{"compound": "(NH4)3KCu2Cl8·4H2O", "space_group": "P-4", "method": "r2SCAN+rVV10 shifted to the HSE06 gap", "refractive index at long wavelengths": 1.64, "electronic permittivity": 2.70, "refractive index at 589 nm": 1.66, "birefringence at long wavelengths": 0.030, "birefringence at 589 nm": 0.034, "Abbe number": 39}
{"compound": "double perovskite Ba2NiMoO6", "space_group": "Fm-3m", "method": "r2SCAN+U", "formation energy [eV per atom]": -2.49}